We ran r²SCAN with HSE06 band edges on Vac_{As} in chalcopyrite MgSiAs2 and found that its 0–0 transition energy for hole capture starting from charge state -1 is 1.01 eV, its lattice relaxation energy for hole capture by the -1 charge state is 0.27 eV, its average phonon energy ⟨ħω⟩ for hole trapping at a defect of charge -1 is 25 meV, its lower bound on the Huang–Rhys factor S for hole capture in charge state -1 is 11.1, its classical barrier ΔEb for non-radiative hole capture in the -1 charge state is 0.50 eV and its emission peak energy for radiative hole capture in charge state -1 is 0.74 eV.

We ran r²SCAN with HSE06 band edges on Si_{As} in NbO(AsO4) (space group P4/n) and found that its zero-phonon energy for electron capture at a centre of charge 0 is 3.80 eV, its relaxation energy E_rel (electron capture, initial charge 0) is 1.30 eV, its average phonon energy for electron capture in charge state 0 is 66 meV, its Huang–Rhys factor (lower bound) for electron capture in the 0 charge state is 19.8, its classical nonradiative multiphonon (NMP) barrier for electron capture in charge state 0 is 1.19 eV and its peak emission energy Eem for electron capture at charge 0 (if radiative) is 2.50 eV.